Calculated properties

Q: What does TM give for FeSi in Pm-3m ((110)-plane biaxial strain: +2%) (remark: doubtful: the average over energy may be far from the value at the Fermi level itself, and can even change the other way)?
A: The near-Fermi-level density of states (DOS, window half-width ≈ 0.2 eV) is 0.331 states/eV per atom.

Task: estimate the HISS result for Hg2SeTe in R3m (+3% biaxial strain in the (11-20) plane).
Answer: mean atomic volume 33 A^3/atom

Q: What does HISS give for AlCoIrNi in Pmmm (remark: doubtful: it relaxed to a cell whose proportions differ from the given one's by over 8%)?
A: The longitudinal sound velocity vl (polycrystalline) is 4.827 km s⁻¹, the S-wave velocity of the polycrystalline material is 2.279 km s⁻¹ and the elastic-constant Debye temperature TD is 326.0 K.

Q: What does r²SCAN give for AgCu9 in Pmmm?
A: The absorption cross section per particle volume (C_abs/V) for a small sphere immersed in water, 400 to 700 nm is 29 μm²/μm³ and the absorption cross section per particle volume (C_abs/V) for a small sphere immersed in water, 700 to 1350 nm is 1.2 μm²/μm³.

Task: estimate the r2SCAN+U result for CrGaNiO4 in P4_122.
Answer: electron effective mass m* 1.10 m₀

Task: estimate the r2SCAN+U result for Mo2La5O12 in P1.
Answer: La a-axis RMS displacement at 298 K 0.072 Å, b-axis RMS displacement of La at 298 K 0.069 Å, rms thermal displacement of La atoms parallel to c at 298 K 0.071 Å, Mo a-axis RMS displacement at 298 K 0.072 Å, b-axis RMS displacement of Mo at 298 K 0.063 Å and rms thermal displacement of Mo atoms parallel to c at 298 K 0.068 Å

Q: What does PBEsol give for CsCl-type CoSi in Pm-3m?
A: The near-Fermi-level density of states (DOS, window half-width ≈ 0.2 eV) is 0.903 states/eV per atom, the Fermi velocity averaged over the Fermi surface is 2.575 10⁵ m/s, the spin polarization P close to the Fermi level is -53.08 %, the maximum spin magnetic moment on a single atom is 0.476 μB and the E − E(P213) is 204.5 meV per atom.

Q: What does PBEsol give for Co3Fe5 in P4/mmm?
A: The intrinsic resistivity at 300 K is 2 μΩ cm.